Within r2SCAN, CaCd2AsSb (P3m1) is found to have a unit-cell volume of 133.3 Å³ and a number of formula units Z of 1.